* Sc2TiRh5B2 (P4/mbm): r2SCAN meta-GGA unit cell volume 267.8 Å³, number of formula units Z 2
* TaMo3As4 (Cmc21): PET-MAD-S 1.6 (machine-learned potential) volume of the conventional unit cell 536.3 Å³, number of atoms in the cell 32
* LiZnSb (lithium zinc antimonide) (P6₃mc): HSE06+D3 volume of the unit cell (Z = 2) 114.2 Å³
* Rb₂SnSe₂O₈ (R-3m): r2SCAN meta-GGA unit cell volume (hexagonal axes) 629.7 Å³, number of atoms in the cell 39, volume per atom 16.15 Å³
* Ta₅MoN₆ (Imm2): PET-MAD-S 1.6 (machine-learned potential) unit-cell volume 271.2 Å³, number of formula units Z 2
* AlSn₂Ge₂ (I-4): r2SCAN+rVV10 conventional cell volume (20 atoms) 554.4 Å³, volume per atom 27.72 Å³
* SiO₂ (silica) (C2): MACE-MPA-0+D3(BJ) (machine-learned potential) volume of the unit cell 413.0 Å³, number of formula units Z 8
* Na₂CoCl₂F₂ (C2/m): r2SCAN+U volume of the conventional unit cell 240.4 Å³, number of formula units Z 2
* K₂ZrW₃O₁₂ (R-3m): r2SCAN meta-GGA cell volume (hexagonal axes) 848.9 Å³, number of atoms in the cell 54, volume per atom 15.72 Å³
* NbAs (niobium arsenide) (I4₁md): vdW-DF3-opt2 unit cell volume (8 atoms) 139.8 Å³
* Mn₅Ga (Cmmm): MACE-MPA-0 (machine-learned potential) (remark: doubtful: it relaxed to a cell whose proportions differ from the given one's by over 8%) volume of the conventional unit cell (12 atoms) 142.0 Å³, volume per atom 11.83 Å³
* Sc₄Au₆CuAg (I4mm): SCAN+rVV10 volume of the unit cell (Z = 2) 419.3 Å³
* Y₇Ga₂Te₂ (Imm2): r2SCAN+rVV10 unit cell volume (Z = 2) 608.5 Å³
* ordered Cs₀.₅K₀.₅ZnP (P-3m1): PBEsol+D3 conventional cell volume (6 atoms) 150.8 Å³, volume per atom 25.13 Å³
* PdIrGeSi (Cmmm): r2SCAN meta-GGA volume of the conventional unit cell (Z = 4) 236.3 Å³, volume per atom 14.77 Å³
* scheelite-type potassium pertechnetate: DFT (PBEsol) unit cell volume 402.6 Å³, number of atoms in the cell 24